Computed values

Formula & Symmetry & Functional & Density of states at the Fermi level [per eV per atom] \\
\hline
monoclinic FeSbTe & P2$_{1}$/c, #14 & DFT-r2SCAN & 0.13 \\
tetragonal Y$_{2}$AuZn$_{4}$Al$_{3}$ & P-4m2, #115 & DFT-r2SCAN & 0.35 \\
tetragonal Mg$_{4}$Cu$_{3}$ & I4/mmm, #139 & DFT-r2SCAN & 0.28 \\
GdHg & Pm-3m & DFT-r2SCAN & 0.66 \\
cubic MgRh$_{2}$Ge & Fm-3m, #225 & DFT-r2SCAN & 0.27 \\
hexagonal Sc$_{2}$MnIr$_{3}$ & P6$_{3}$/mmc, #194 & DFT-r2SCAN & 0.65 \\
tetragonal SrZn$_{12}$ & I4/mmm, #139 & DFT-r2SCAN & 0.22 \\
hexagonal Pd$_{6}$Ga$_{2}$P & P-62m, #189 & DFT-r2SCAN & 0.33 \\
orthorhombic FePt$_{3}$Cu$_{2}$ & Cmmm, #65 & DFT-r2SCAN & 0.37 \\
rhombohedral Sc$_{3}$Ru$_{4}$In & R-3m, #166 & DFT-r2SCAN & 0.74 \\
In₂LaYZn₂ & No. 164 & DFT-r2SCAN & 0.56 \\
Ru & Fmm2 & DFT-r2SCAN & 0.73 \\
tetragonal Nb$_{5}$CrRu$_{10}$B$_{4}$ & P4/m, #83 & DFT-r2SCAN & 0.30 \\
Sr2GaSnP & P21/m & r2SCAN+rVV10 & 0.030 \\
tetragonal La$_{2}$Pt$_{4}$Ga$_{3}$Si & P-4m2, #115 & DFT-r2SCAN & 0.53 \\
cubic YCu$_{3}$Pd$_{4}$O$_{12}$ & Im-3, #204 & r2SCAN+U & 0.24 \\
orthorhombic ZrPd$_{2}$Pt & Cmcm, #63 & DFT-r2SCAN & 0.28 \\
Sc2Mo3Si4 & P21/c & DFT-r2SCAN & 0.30 \\
tetragonal AgMnOSe & P4/nmm, #129 & DFT-r2SCAN & 0.27 \\
tetragonal Ba$_{4}$YZn$_{5}$ & P4/mmm, #123 & DFT-r2SCAN & 0.72 \\
cubic ordered In$_{0.75}$Ga$_{0.25}$Bi & P-43m, #215 & r2SCAN+rVV10 & 0.55 \\
hexagonal SrZn$_{6}$Al$_{4}$ & P-6m2, #187 & DFT-r2SCAN & 0.28 \\
trigonal arsenic (As) & P-3m1, #164 & r2SCAN+rVV10 & 0.11 \\
Ti2Cu2Zn & I4/mmm & DFT-r2SCAN & 0.39 \\
tetragonal NdCr$_{2}$Si$_{2}$ & I4/mmm, #139 & DFT-r2SCAN & 0.42 \\
tetragonal CoPd & P4/mmm, #123 & DFT-r2SCAN & 0.71 \\
hexagonal Ti$_{4}$GeSbN$_{2}$ & P-6m2, #187 & DFT-r2SCAN & 0.81 \\
tetragonal La$_{3}$PdZn$_{2}$ & P4/mmm, #123 & DFT-r2SCAN & 0.77 \\
orthorhombic Mn$_{4}$Pd$_{5}$Cu & Pmmm, #47 & DFT-r2SCAN & 0.17 \\
orthorhombic ScAgZnSn & Pmmm, #47 & DFT-r2SCAN & 0.48 \\
hexagonal Sc$_{3}$Zr$_{3}$FeSb$_{2}$ & P-62m, #189 & DFT-r2SCAN & 0.66 \\
Pd3Au4Zn2 & C2/m & DFT-r2SCAN & 0.30 \\